Calculated properties

tetragonal SnO, Na hopping between interstitial positions, q=+1
functional: hybrid DFT (HSE06)
remark: this method missed its lab check
migration barrier (within the (0 0 1) plane): 0.51 eV

2H-barium nickelate in P6_3/mmc, Ba vacancy diffusion, ion charge: 2, path: the easiest
functional: r2SCAN+U on a learned potential's paths
migration barrier: 2.60 eV

Ti7TaC8 in Fm-3m, C migration by the vacancy mechanism, path: the easiest
functional: r2SCAN on a learned potential's paths
migration barrier: 4.20 eV

AlAs, Pd migration by the interstitial mechanism, zinc-blende, charge 0
functional: DFT (r2SCAN)
remark: The lowest form's or the saddle's largest moves, in the smaller cell and then in HSE06, add up to over 0.8 Å, so HSE06's value is less sure
migration barrier (in all three dimensions): 0.08 eV

cubic Ga<sub>8</sub>As<sub>7</sub>P in F-43m, V<sub>Ga</sub> migration, ion charge: 3, path: the easiest
functional: HSE06 on a learned potential's paths
migration barrier: 2.11 eV

fcc Rh in Fm-3m, V<sub>Rh</sub>-mediated Ta<sub>Rh</sub> diffusion
functional: DFT (r2SCAN)
migration barrier (in all three dimensions): 1.89 eV
top of the highest hop in which the guest moves: 1.70 eV
activation energy of diffusion: 3.73 eV
vacancy formation energy: 1.81 eV
solute-vacancy binding energy (positive if they attract): -0.04 eV

β-Ga<sub>2</sub>O<sub>3</sub> in C2/m, Ge hopping between interstitial positions, q=+2
functional: DFT (r2SCAN)
migration barrier (along [0 1 0]): 0.80 eV
upper bound on the migration barrier (within the (1 0 0) plane): 1.85 eV
upper bound on the migration barrier (in all three dimensions): 1.95 eV

zincblende BAs, Ag hopping between interstitial positions, q=+1
functional: hybrid DFT (HSE06)
remark: this method missed its lab check
migration barrier (in all three dimensions): 1.19 eV

tetragonal SrTiO<sub>3</sub> in I4/mcm, Cl hopping between interstitial positions, q=-1
functional: hybrid DFT (HSE06)
migration barrier (in all three dimensions): 1.53 eV

monoclinic RbThSe<sub>2</sub>F in P2<sub>1</sub>/m, V<sub>Rb</sub> migration, ion charge: 1, path: the easiest
functional: r2SCAN+rVV10 on a learned potential's paths
migration barrier: 0.84 eV

cubic Gd<sub>2</sub>Sn<sub>2</sub>O<sub>7</sub> in Fd-3m, V<sub>Gd</sub> migration, ion charge: 3, path: the easiest
functional: r2SCAN on a learned potential's paths
migration barrier: 2.91 eV

ZnS in F-43m, As migration by the interstitial mechanism, zinc-blende, charge -1
functional: hybrid DFT (HSE06)
migration barrier (in all three dimensions): 0.58 eV

hexagonal BN, Mg hopping between interstitial positions, q=+2
functional: RPA+ on r2SCAN's orbitals
remark: this method missed its lab check
migration barrier (within the (0 0 1) plane): 0.79 eV

wurtzite GaN, V<sub>Ga</sub>-mediated Sc<sub>Ga</sub> diffusion, q=-3
functional: CCSD(T) embedded in RPA+
remark: this method missed its lab check
migration barrier (within the (0 0 1) plane): 2.31 eV

CdTe, O migration by the interstitial mechanism, zinc-blende, charge 0
functional: CCSD(T) embedded in RPA+
remark: this method missed its lab check
migration barrier (in all three dimensions): 1.02 eV

TiO2 in P42/mnm, Cl migration by the interstitial mechanism, rutile, charge -1
functional: DFT (r2SCAN)
remark: r2SCAN's barrier changed by +0.42 eV from the smaller supercell to the larger, so it may not be converged in the cell's size; In r2SCAN another form that isn't compact lies up to 0.5 eV below the one that the barrier counts from
migration barrier (in all three dimensions): 1.44 eV

monoclinic ZrO<sub>2</sub> in P2<sub>1</sub>/c, V<sub>Zr</sub>-mediated Sc<sub>Zr</sub> diffusion, q=-5
functional: hybrid DFT (HSE06)
remark: The guest and the vacancy have formal charges of one sign, so they may repel, and be kept together only by the definition
migration barrier (along [0 0 1]): 2.39 eV
top of the highest hop in which the guest moves: 2.39 eV

bixbyite In<sub>2</sub>O<sub>3</sub>, vanadium hopping between interstitial positions, q=+5
functional: RPA+ on HSE06's orbitals
remark: this method missed its lab check
migration barrier (in all three dimensions): 1.60 eV

corundum Al<sub>2</sub>O<sub>3</sub> in R-3c, Mn hopping between interstitial positions, q=+1
functional: hybrid DFT (HSE06)
remark: At the highest saddle the closed shell isn't the lowest electronic state; If the spin changes on the way, to 4 unpaired electrons, the barrier in r2SCAN could be as low as 2.69 eV; If the spin changes on the way, to 4 unpaired electrons, the barrier in HSE06 could be as low as 2.47 eV; If the spin changes on the way, to 2 unpaired electrons, the barrier in r2SCAN in the smaller cell could be as low as 3.43 eV
migration barrier (within the (0 0 1) plane): 4.39 eV

Ag2FeSnS4 in I-42m, Ag migration by the vacancy mechanism, charge: 1, path: the easiest
functional: HSE06 on a learned potential's paths
migration barrier: 0.51 eV

bixbyite Sc<sub>2</sub>O<sub>3</sub>, Cu hopping between interstitial positions, q=+2, unpaired electrons: 1
functional: DFT (r2SCAN)
remark: this method missed its lab check
migration barrier (in all three dimensions): 0.68 eV

rhombohedral YOF, H hopping between interstitial positions, q=+1
functional: DFT (r2SCAN)
remark: this method missed its lab check
migration barrier (within the (0 0 1) plane): 0.37 eV

ordered ferroelectric HfZrO<sub>4</sub>, N hopping between interstitial positions, q=+3
functional: hybrid DFT (HSE06)
remark: this method missed its lab check
migration barrier (along [1 -1 0]): 1.22 eV

hexagonal Ta<sub>4</sub>AlC<sub>3</sub> in P6<sub>3</sub>/mmc, V<sub>Al</sub> migration, path: the easiest
functional: r2SCAN on a learned potential's paths
migration barrier: 0.70 eV